r2SCAN run on VIr₈ (I4/mmm) finished: states at Fermi level with spin-orbit coupling = 0.81 per eV per atom, cohesive energy with spin-orbit coupling = 6.42 eV/atom
LDA run on Ca122 (P3̄m1) (remark: not the ground state) finished: magnetic moment = 0.9 μB/atom
r²SCAN+rVV10 run on Co(0001) [P6₃/mmc]/MgI₂(0001) [P3̄m1] interface finished: shortest distance across = 2.80 Å, interface dipole = 1.79 eV
HSE06 run on AuP₁₀ (P1̄), (1̄11) surface plane, outermost layer Au₂P, subsurface 2 P, from the bulk band edges finished: surface electron affinity = 3.6 eV
r²SCAN+U+rVV10 run on CrIrBr6 (C2) finished: exfoliation energy = 14.3 meV/Å², exfoliation energy = 62 meV/atom, layer ionisation energy = 6.34 eV
r2SCAN run on Y₈IrPd₂ (C2/m) finished: resistivity times mean free path along worst axis = 35.5 ×10⁻¹⁶ Ω m², spin polarisation of current = 5 %
optB88-vdW run on TaTe₂H (R3m) finished: electron effective mass = 0.47 m_e
r²SCAN with spin–orbit coupling run on melilite-type Sr₂MgGe₂O₇, hole-type charge carriers (remark: The holes are so heavy that they may hop rather than move in bands, which the calculation assumes) finished: Seebeck coefficient at 300 K (doping 1e+18 per cm³) = 828 μV/K, Seebeck coefficient at 300 K (doping 1e+19 per cm³) = 630 μV/K, Seebeck coefficient at 300 K (doping 1e+20 per cm³) = 432 μV/K, Seebeck coefficient at 300 K (doping 1e+21 per cm³) = 236 μV/K
HSE06 run on Ca₇Ru₂O₁₂ (R32) finished: magnetic moment = 0.0 μB/atom
HSE06 with spin–orbit coupling run on SnGe₃Te₄ (R3m), hole-type charge carriers finished: Seebeck coefficient at 600 K (doping 1e+18 per cm³) = 109 μV/K, Seebeck coefficient at 600 K (doping 1e+19 per cm³) = 182 μV/K, Seebeck coefficient at 600 K (doping 1e+20 per cm³) = 151 μV/K
r2SCAN run on Ca₂Ir₃PtGe₄ (P4̄m2) (remark: metallic, and in good metals electrons carry most of the heat) finished: bulk over shear modulus = 3.79, longitudinal sound speed = 4.30 km/s, transverse sound speed = 1.90 km/s, mean sound speed = 2.14 km/s, Debye temperature = 243 K, minimum lattice thermal conductivity = 0.65 W/(m K)
r2SCAN run on Y₂CuAu₃ (P4mm) finished: permittivity at 633 nm (ε1) = -1.8, permittivity at 633 nm (ε2) = 21
r²SCAN with HSE06 band edges run on K₂LiAlP₂ (Ibam), Li on the Al site, optimal growth conditions for forming the defect (remark: further charges may be stable) finished: formation energy with Fermi level in mid gap = 0.28 eV
r²SCAN+rVV10 run on In4AsSe3 (I4/mmm) finished: elastic constant (C11) = 115 GPa, elastic constant (C12) = 42.2 GPa, elastic constant (C13) = 42.1 GPa, elastic constant (C33) = 108 GPa, elastic constant (C44) = 23.4 GPa, elastic constant (C66) = 24.5 GPa
r²SCAN with HSE06 band edges run on Sr₃O(CO₄) (I4/mcm), Ba replacing Sr, 4a site (0, 0, 0.25), most favorable growth conditions for the defect (remark: further charges may be stable) finished: formation energy with Fermi level at valence band top (charge 0) = 0.45 eV, formation energy with Fermi level at valence band top (charge -2) = 13.12 eV
r²SCAN+rVV10 shifted to the HSE06 gap run on Rb4Nd3SmSe8 (R-3m) finished: refractive index at 589 nm (across c) = 2.50, refractive index at 589 nm (along c) = 2.32